First-principles data

[r²SCAN+U] palmierite-type barium orthovanadate: net moment = 0.00 μB/atom
[r²SCAN+rVV10] Mn2BrI5 [Amm2]: net moment = 1.00 μB/atom
[HSE06+D3] aluminum monotelluride (AlTe) [P63/mmc]: net moment = 0.00 μB/atom
[DFT-r2SCAN] Mg3La2N4 [R-3m]: net moment = 0.00 μB/atom
[HSE06+D3] Al2SiTe [I-42d]: net moment = 0.00 μB/atom
[DFT-r2SCAN] CrCo5Al4 [P4/mmm], (110) surface, 6.0 Å film: net moment = 0.60 μB/atom
[DFT-HSE06] BaHgO2 [R-3m]: net moment = 0.00 μB/atom
[r²SCAN+rVV10] Al2CuLiSe4 [I-4]: net moment = 0.00 μB/atom
[DFT-r2SCAN] AgGa2O3(OH) [Pmn21]: net moment = 0.00 μB/atom
[r²SCANh] Al11Cu6Ag6TlS24 [C2]: net moment = 0.00 μB/atom
[r²SCAN+U] Zn2Mn3O8 [P4332]: net moment = 0.69 μB/atom
[r²SCAN+U] Sr18Ni13O42 [P1]: net moment = 0.05 μB/atom
[vdW-DF3-opt2] body-centered cubic vanadium: net moment = 0.00 μB/atom
[r²SCAN+U+rVV10] K3NaFeCl6 [C2/m]: net moment = 0.00 μB/atom
[DFT-r2SCAN] URu6P4 [P-6m2]: net moment = 0.17 μB/atom
[DFT (LDA)] MnMgSi [P4/nmm]: net moment = 0.61 μB/atom
[r²SCAN+U] MnZnF4 [P21/c]: net moment = 0.00 μB/atom
[DFT-r2SCAN] Hf3AsS3 [P63/m]: net moment = 0.00 μB/atom
[r²SCAN+rVV10] tantalum tetratelluride (TaTe4) [P4/ncc]: net moment = 0.00 μB/atom
[DFT-r2SCAN] CuNi3 [Imm2]: net moment = 0.47 μB/atom
[DFT-r2SCAN] ReB2-type manganese diboride: net moment = 0.00 μB/atom; vs observed: MnB2 (P6/mmm): saturation moment per atom = 0.19 μB (per Mn atom, corrected for Mn3B4 impurity)
[DFT-r2SCAN] Al4CoSc2Si2 [I4/mmm]: net moment = 0.00 μB/atom
[DFT-r2SCAN] NbFe4Pd [F-43m]: net moment = 1.51 μB/atom
[vdW-DF3-opt2] Y3ScO12H12 [Pm]: net moment = 0.00 μB/atom
[r²SCAN+U] Sn2CeTlBr8 [P2/m]: net moment = 0.08 μB/atom
[DFT-r2SCAN] V2FeS4 [C2/m]: net moment = 0.00 μB/atom
[rev-vdW-DF2] K2Sb2Te3 [R-3m]: net moment = 0.00 μB/atom
[HSE12s] Ni5Hf [Cmmm], cell parameters taken from HfPd5: net moment = 0.75 μB/atom
[DFT-r2SCAN] WGa24B7N32 [P1]: net moment = 0.05 μB/atom
[DFT-r2SCAN] Ti2MnCoRh2Al2 [P-4m2]: net moment = 0.20 μB/atom
[DFT-r2SCAN] Ni5CoFe2 [I4/mmm]: net moment = 1.42 μB/atom
[DFT-r2SCAN] Pt6Ni5Co [Immm]: net moment = 0.75 μB/atom